DFT results

- ZrVP [Pnma]: r2SCAN+rVV10 magnetic moment 0.00 μB per formula unit
- triclinic Lu<sub>2</sub>RuO<sub>6</sub> [P-1, #2]: HSE06 total spin moment 0.00 μB/formula unit
- rhombohedral Cs<sub>2</sub>AlU<sub>3</sub>O<sub>12</sub> [R-3m, #166]: r2SCAN magnetic moment 0.00 μB per formula unit
- YMn2PN [#63]: r2SCAN (remark: other calculations of this phase find no net moment) magnetic moment 5.18 μB/formula unit
- Mg2VNi3Sb3 [Cc]: r2SCAN magnetic moment 0.00 μB per formula unit
- cubic NiIn<sub>2</sub> [Fm-3m, #225]: r2SCAN+rVV10 net magnetic moment 0.00 μB/formula unit
- orthorhombic Hf<sub>4</sub>Rh<sub>5</sub>Ir [Cmmm, #65]: r2SCAN magnetic moment per formula unit 0.00 μB
- TlSe-type InGaSe<sub>2</sub> [I4/mcm, #140]: r2SCAN+rVV10 total spin moment 0.00 μB per formula unit
- BaAg2C4 [P4/mmm]: r2SCAN+rVV10 magnetic moment per formula unit 0.00 μB
- tetragonal NdCuIn<sub>3</sub> [I4mm, #107]: r2SCAN (remark: another spin order may be lower) magnetic moment 3.45 μB/formula unit
- half-Heusler ScNiBi: r2SCAN total magnetic moment per formula unit 0.00 μB
- rhombohedral YZnGaO<sub>4</sub> [R3m, #160]: r2SCAN net moment 0.00 μB/formula unit